Calculated properties

At the DFT-r2SCAN level, the (010) Ti2Mo2CN surface in #44 (4.2 Å film) shows a density of states within about 0.2 eV of the Fermi level of 0.621 states/eV per atom.
At the rev-vdW-DF2 level, the (110) LaY4Al5 surface in #123 (10.2 Å film) shows a density of states within about 0.2 eV of the Fermi level of 0.580 states/eV per atom.
According to GAM, AuAg2Sn4 in #12 (+3% biaxial strain in the (001) plane, other dimensions held) has a density of states within about 0.2 eV of the Fermi level of 0.426 states/eV per atom.
At the HISS+SOC level, YScNi2Al4 in #38 shows a density of states within about 0.2 eV of the Fermi level of 0.303 states/eV per atom.
According to DFT-r2SCAN, Ta4AlGe in I422 has a density of states within about 0.2 eV of the Fermi level of 0.550 states/eV per atom.
At the MS-B86bl level, CrMn2Pt in Fm-3m (remark: doubtful) shows a density of states within about 0.2 eV of the Fermi level of 0.691 states/eV per atom, a mean Fermi velocity of 4.336 10⁵ m/s, a spin polarisation near the Fermi level of -16.63 % and a largest spin moment on one atom of 3.896 μB.
At the DFT (LDA) level, Cd2NF in #141 shows a density of states within about 0.2 eV of the Fermi level of 0.108 states/eV per atom.
At the DFT-HSE06 level, the (11-20) AlB2-type ScZn2 surface (10.7 Å film) shows a density of states within about 0.2 eV of the Fermi level of 0.675 states/eV per atom.
At the HISS+SOC level, Pt5CuSi in P4/mmm shows a density of states within about 0.2 eV of the Fermi level of 0.497 states/eV per atom.
At the DFT-PBEsol level, InAlTe3 in #155 shows a density of states within about 0.2 eV of the Fermi level of 0.094 states/eV per atom, a shear modulus (Hill average) of 15.30 GPa, a Young's modulus (Hill average) of 41.88 GPa, an elastic constant C11 of 80.37 GPa, an elastic constant C12 of 48.65 GPa and an elastic constant C13 of 34.61 GPa.
According to v2-sregTM, platinum ditelluride (PtTe2) in #186 has a density of states within about 0.2 eV of the Fermi level of 0.339 states/eV per atom.
At the DFT-r2SCAN level, MnFe3Co in Imm2 shows a density of states within about 0.2 eV of the Fermi level of 0.861 states/eV per atom and a spin polarisation near the Fermi level of -38.40 %.
According to MN12-SX, Ge2Ga2Te5 in #164 (+1% biaxial strain in the (0001) plane) has a density of states within about 0.2 eV of the Fermi level of 0.185 states/eV per atom.
At the optB86b-vdW level, TiV2C2 in #71 shows a density of states within about 0.2 eV of the Fermi level of 0.415 states/eV per atom.
According to r2SCAN+rVV10, Mg6RhAg in #139 has a density of states within about 0.2 eV of the Fermi level of 0.323 states/eV per atom.
At the r2SCAN+rVV10 level, Co4AlIn2Ge in #47 (+1.5% biaxial strain in the (001) plane) shows a density of states within about 0.2 eV of the Fermi level of 0.424 states/eV per atom, a spin polarisation near the Fermi level of -1.01 %, a largest spin moment on one atom of 0.935 μB, an energy relative to the unstrained cell of 5.370 meV/atom and a mean in-plane stress, positive in tension of 4.047 GPa.
According to r2SCAN+SOC, Cu2Se3 in #71 has a density of states within about 0.2 eV of the Fermi level of 0.343 states/eV per atom.
According to DFT-HSE06, MgNi2Al in #123 has a density of states within about 0.2 eV of the Fermi level of 0.307 states/eV per atom and a mean Fermi velocity of 9.064 10⁵ m/s.
According to TM, Mn3MoRu2 in #123 (remark: doubtful) has a density of states within about 0.2 eV of the Fermi level of 0.832 states/eV per atom, a spin polarisation near the Fermi level of 67.11 % and a largest spin moment on one atom of 2.944 μB.
At the DFT-r2SCAN level, the (10-11) facet of aluminum diboride (AlB2) in #191 (14.2 Å film) shows a density of states within about 0.2 eV of the Fermi level of 0.079 states/eV per atom.
At the vdW-DF-cx level, Ca2HfSc3Ir4 in #21 shows a density of states within about 0.2 eV of the Fermi level of 0.439 states/eV per atom.
At the HISS level, Ba2MgIn3 in Cm (-1.5% biaxial strain in the (001) plane) shows a density of states within about 0.2 eV of the Fermi level of 0.391 states/eV per atom, an energy relative to the unstrained cell of 3.663 meV/atom and a mean in-plane stress, positive in tension of -1.212 GPa.
At the TPSS level, Co2Zn2Ge in P-3m1 shows a density of states within about 0.2 eV of the Fermi level of 0.616 states/eV per atom.
According to DFT-HSE06, HfRu6Sn in P4/mmm has a density of states within about 0.2 eV of the Fermi level of 0.778 states/eV per atom.
At the DFT-PBEsol level, NbRh5 in #65 (-1.2% biaxial strain in the (001) plane) shows a density of states within about 0.2 eV of the Fermi level of 0.796 states/eV per atom, an energy relative to the unstrained cell of 5.996 meV/atom and a mean in-plane stress, positive in tension of -5.851 GPa.
According to optPBE-vdW, Ba2Zn7Cd in #115 has a density of states within about 0.2 eV of the Fermi level of 0.745 states/eV per atom.
At the AM05 level, Mg2ZrVN4 in #10 shows a density of states within about 0.2 eV of the Fermi level of 0.383 states/eV per atom.
According to DFT (LDA), Y2PtCu in #38 has a density of states within about 0.2 eV of the Fermi level of 0.651 states/eV per atom and a mean Fermi velocity of 4.119 10⁵ m/s.
At the PBEsol+SOC level, Zr2TaMn3 in #123 (+1.6% uniaxial strain along [001]) shows a density of states within about 0.2 eV of the Fermi level of 0.967 states/eV per atom, a largest spin moment on one atom of 0.618 μB and a largest orbital moment on one atom, in size of 0.009 μB.
At the DFT-PBEsol level, Ni8AgAu in #10 shows a density of states within about 0.2 eV of the Fermi level of 1.515 states/eV per atom, a spin polarisation near the Fermi level of -75.50 % and a largest spin moment on one atom of 0.693 μB.
According to DFT-PBEsol, B2 IrAl in Pm-3m (at 12 GPa) has a density of states within about 0.2 eV of the Fermi level of 0.260 states/eV per atom and a mean Fermi velocity of 4.636 10⁵ m/s.
According to optB88-vdW, ScHfMo4 in F-43m (at 5 GPa) has a density of states within about 0.2 eV of the Fermi level of 0.749 states/eV per atom.